| formula | symmetry | theory | result |
|---|---|---|---|
| InGaO3 | R-3, No. 148 | r²SCAN | electron polaron coupling constant α 1.02; polaron binding energy for electrons 75 meV; m*_pol (electron) 0.26 mₑ; average energy of the polar longitudinal-optic modes 73 meV |
| RbOH | Cmc2_1, No. 36 | r²SCAN | electron polaron coupling constant α 3.64; polaron binding energy for electrons 137 meV; m*_pol (electron) 0.93 mₑ; hole Fröhlich coupling constant 10.6; average energy of the polar longitudinal-optic modes 36 meV |